DFT results

| crystal | space group | method | cell volume [Å³] | number of formula units Z |
|---|---|---|---|---|
| lithium gallium aluminum silicide (Li2GaAlSi2) | P-4m2 | HSE | 102.1 | 1 |